Computed values

V₂Sr₃O₃S₄ [P6₃, hexagonal]
functional: r²SCAN
molar heat capacity at constant volume at 50 K: 68 J/(mol K)
molar heat capacity at constant volume at 100 K: 151 J/(mol K)
molar heat capacity at constant volume at 200 K: 227 J/(mol K)
molar heat capacity at constant volume at 298 K: 257 J/(mol K)
molar heat capacity at constant volume at 600 K: 286 J/(mol K)
molar heat capacity at constant volume at 1000 K: 294 J/(mol K)

TcPuPH₂ [Cmcm, orthorhombic]
functional: r²SCAN
energy above the ground-state hull: 30 meV per atom
E_coh: 4.18 eV/atom
density of states at the Fermi level: 0.47 per eV per atom
unrenormalised electronic heat capacity coefficient: 5.55 mJ/(mol K²)
ρ: 10.55 g/cm^3
ΔH_f (incl. SOC): -0.670 eV/atom

V₂SSe₃ [Pmn2₁, orthorhombic]
functional: PBEsol+DMFT
γ_el: 30.918 mJ/(mol K²)

Ga₂Pd₉V [P4/mmm, tetragonal]
functional: r²SCAN
energy above the ground-state hull: 18 meV per atom
E_coh: 4.35 eV/atom
density of states at the Fermi level: 0.70 per eV per atom
unrenormalised electronic heat capacity coefficient: 19.7 mJ/(mol K²)
ρ: 10.89 g/cm^3